C12H14O4Zn (Cc)
functional: r²SCAN+rVV10
E_f: -0.41 eV atom⁻¹

Bi3 La4 Sb1 (P2/c, monoclinic)
functional: r²SCAN+rVV10
E_f: -1.36 eV atom⁻¹

BaCaZnBi2 (Cmc21)
functional: WC
remark: doubtful: it includes the strain energy of another functional's geometry
E_f: -0.74 eV atom⁻¹

SrGaCmO4 (I4mm, tetragonal)
functional: DFT (r2SCAN)
E_f: -2.89 eV atom⁻¹

Cl5 Co1 K1 Mg1 (C2/c, monoclinic)
functional: r²SCAN+U+rVV10
E_f: -1.75 eV atom⁻¹

In1 Pd5 Se1 (P4/mmm, tetragonal)
functional: DFT (r2SCAN)
E_f: -0.41 eV atom⁻¹

Au1 Fe4 Zr1 (F-43m, cubic)
functional: BEEF-vdW
E_f: -0.17 eV atom⁻¹

TiMo2Ru (I4/mmm)
functional: PET-MAD-S 1.6 (machine-learned potential)
E_f: -0.27 eV atom⁻¹

beta-In2Se3
functional: r²SCAN+rVV10
E_f: -0.66 eV atom⁻¹
observed: In2Se3 (hexagonal): formation enthalpy -326.4 kJ/mol, or -0.6766 eV/atom (298 K)

C16H14CoN4O2S2 (P-1)
functional: r²SCAN+rVV10
E_f: -0.09 eV atom⁻¹

N1 Ni1 S1 Y1 (R-3m, rhombohedral)
functional: r²SCAN+D3(BJ)
E_f: -0.88 eV atom⁻¹

Ba3Fe2RuO9 (P-3m1)
functional: r²SCAN+U
E_f: -2.24 eV atom⁻¹

Co1 Fe4 (I4/m, tetragonal)
functional: DFT (r2SCAN)
E_f: -0.10 eV atom⁻¹

Ge1 La4 Si3 (Pmm2, orthorhombic)
functional: DFT (r2SCAN)
E_f: -0.82 eV atom⁻¹

Al1 Sc1 Ta1 (P4/nmm, tetragonal)
functional: DFT (r2SCAN)
E_f: -0.24 eV atom⁻¹

Ga1 Ir2 Ti1 (I4/mmm, tetragonal)
functional: DFT (r2SCAN)
E_f: -0.87 eV atom⁻¹